DFT results

Boltzmann equation in PET-MAD, on a structure that the potential relaxed and DFT didn't predicts that AgBiSeS (R3m) (temperature: 300) has a MLIP-BTE average phonon linewidth normalized by frequency at room temperature of 14.91 %.